Simulation summary

Task: estimate the hybrid DFT (HSE06) result for Cs2AuIF8 (Immm).
Answer: theoretical band gap 3.32 eV

Task: estimate the HSE06+D3(BJ) result for InGa3Te2Se2 (R3m) (+1% biaxial strain in the (0001) plane).
Answer: theoretical band gap 0.64 eV

Task: estimate the hybrid DFT (HSE06) result for monoclinic Tl2CS3 (C2/c).
Answer: theoretical band gap 2.14 eV

Q: What does hybrid DFT (HSE06) give for a (001) slab of α-GaBr2 (Pnna) (thickness t = 5.0 Å)?
A: The theoretical band gap is 4.41 eV.

Q: What does DFT (r2SCAN) give for Y2Pt4Ga3Sn (P-4m2)?
A: The theoretical band gap is 0.00 eV.

Q: What does hybrid DFT (HSE06) give for trigonal Sn2Al7GeSiSb7 (P3m1)?
A: The theoretical band gap is 0.69 eV.

Q: What does optB88-vdW give for a sheet of WVS4 (Pmma) (1 layer)?
A: The theoretical band gap is 0.00 eV.

Q: What does B3PW91 give for greenockite (CdS) (ε_biax = +1.5% in the (11-20) plane)?
A: The theoretical band gap is 2.19 eV.
When unstrained CdS (hexagonal, P63mc) is measured, the band gap is 2.42 eV.